Calculated properties

crystal  symmetry  functional  result
NaMnCl3  Pnma  r2SCAN+U  cell volume V 442.2 Å³; number of formula units Z 4
Be10P2Se7  P42/nmc  r2SCAN+rVV10  cell volume V 608.4 Å³; number of formula units Z 2
In3GaP4  R3m  DFT (PBEsol)  cell volume V (hexagonal axes, 24 atoms) 577.4 Å³; volume per atom 24.06 Å³
Ta5B2As  I4/mcm  r2SCAN meta-GGA  cell volume V (Z = 4) 449.9 Å³
Hf11ZrFe2Ni2  Amm2  PET-OMat-S (machine-learned potential)  cell volume V 606.4 Å³; number of atoms in the cell 32; volume per atom 18.95 Å³
NaLaTi2O6  Pmn21  r2SCANh  cell volume V (Z = 2) 228.8 Å³; volume per atom 11.44 Å³
HgGaCl4  P-1  HSE06+D3(BJ)  cell volume V (12 atoms) 322.5 Å³
Y4SnSiS2  I-4m2  DFT (PBEsol)  cell volume V 376.7 Å³; number of formula units Z 2
BaMgBeP2  P3m1  r2SCAN meta-GGA  cell volume V (5 atoms) 112.0 Å³
ZrHf2SiO8  Pmmm  DFT (PBE)  cell volume V 141.8 Å³; number of formula units Z 1
Pt3Zn2Al  P4/mmm  PET-OMat-S (machine-learned potential)  cell volume V 87.88 Å³; number of formula units Z 1
β-Nb2C  P-31m  r2SCAN meta-GGA  cell volume V 126.4 Å³; number of atoms in the cell 9
La4PtAu2Pb  Cm  DFT (PBEsol)  cell volume V 879.4 Å³; number of atoms in the cell 32
AlBP2  P3m1  r2SCAN meta-GGA  cell volume V (12 atoms) 191.2 Å³
Mg12Zn3ReTe16  I-43m  r2SCAN+rVV10  cell volume V 2065 Å³; number of formula units Z 2
AuSe  P2/m  r2SCAN+D4  cell volume V (8 atoms) 214.9 Å³; volume per atom 26.86 Å³